DFT results

Task: estimate the DFT-HSE06 result for CaBi2B4O10 (P-1).
Answer: electronic permittivity 3.52, refractive index 1.88, birefringence 0.083, reflectance below the gap 0.093 and electronic polarisability 22.0 Å³ per formula unit

Task: estimate the DFT-HSE06 result for WSeS (P-3m1).
Answer: electronic permittivity 10.8, refractive index 3.29, birefringence 1.298, reflectance below the gap 0.285 and electronic polarisability 10.6 Å³ per formula unit